First-principles data

Formula & Space group & System & Functional & Highest power factor over relaxation time (300 K) [×10¹⁰ W/(m K² s)] & Highest power factor over relaxation time (600 K) [×10¹⁰ W/(m K² s)] & Highest power factor over relaxation time (900 K) [×10¹⁰ W/(m K² s)] \\
\hline
orthorhombic BaSi$_{2}$O$_{2}$N$_{2}$ & Pbcn & mobile holes (h⁺) & HSE06+SOC & 4.8 & 13 & 20 \\